DFT results

Within r²SCAN+rVV10 with HSE06 band edges, the cubic MgO(100)/tetragonal MnF2(110) interface is found to have a valence-band offset (film minus the substrate) of -0.38 eV and a conduction-band offset (film minus the substrate) of 1.50 eV.
Within r²SCAN+rVV10 with HSE06 band edges, the cubic ZnSe(110)/rhombohedral CaSnO3(10-14) interface is found to have a valence-band offset (film minus the substrate) of 2.19 eV and a conduction-band offset (film minus the substrate) of -0.27 eV.
P-62m CaP(10-10) on I-42m Cu2CdSnTe4(101) was studied in r²SCAN+rVV10 with HSE06 band edges, where its valence-band offset (film minus the substrate) equals 0.05 eV and its conduction-band offset (film minus the substrate) equals 0.56 eV.
the cubic MnO(100)/orthorhombic Na2PtO2(010) interface was studied in r²SCAN+rVV10 with HSE06 band edges, where its valence-band offset (film minus the substrate) equals -0.05 eV and its conduction-band offset (film minus the substrate) equals -0.23 eV.
Within r²SCAN+rVV10 with HSE06 band edges, P-3m1 Ag2BaS2(0001) on R-3m KDyS2(10-11), fit 3 (remark: 4f levels left out) is found to have a valence-band offset (film minus the substrate) of 1.16 eV and a conduction-band offset (film minus the substrate) of -0.0121 eV.
Fd-3m Ge(110) on P-4m2 AlInP2(100) [zincblende (110)], fit 3 was studied in HSE06 (remark: this method missed its lab check), where its valence-band offset (film minus the substrate) equals 1.22 eV and its conduction-band offset (film minus the substrate) equals -0.25 eV.
Within r²SCAN+rVV10 with HSE06 band edges, Pnma Sb2Se3(100) on Ia-3 La2O3(110) is found to have a valence-band offset (film minus the substrate) of 1.61 eV and a conduction-band offset (film minus the substrate) of -1.96 eV.
the rhombohedral KNO3(11-20)/tetragonal AgAlTe2(101) interface was studied in r²SCAN+rVV10 with HSE06 band edges, where its valence-band offset (film minus the substrate) equals -3.48 eV and its conduction-band offset (film minus the substrate) equals -0.385 eV.
Within r²SCAN+rVV10 with HSE06 band edges, the tetragonal ZnSnP2(100)/cubic Si(100) interface, coincidence cell 3 (remark: this method missed its lab check) is found to have a valence-band offset (film minus the substrate) of 0.06 eV and a conduction-band offset (film minus the substrate) of 0.66 eV.
Within r²SCAN+rVV10 with HSE06 band edges, the orthorhombic Rb2Se3(010)/rhombohedral NaInS2(10-14) interface is found to have a valence-band offset (film minus the substrate) of 1.28 eV and a conduction-band offset (film minus the substrate) of 0.02 eV.
Within r²SCAN+rVV10 with HSE06 band edges, the hexagonal CuScO2(10-10)/orthorhombic PtF4(110) interface is found to have a valence-band offset (film minus the substrate) of 1.11 eV and a conduction-band offset (film minus the substrate) of 1.46 eV.
I41/amd HfSiO4(100) on F-43m GaSb(110) was studied in r²SCAN+rVV10 with HSE06 band edges, where its valence-band offset (film minus the substrate) equals -4.60 eV and its conduction-band offset (film minus the substrate) equals 2.07 eV.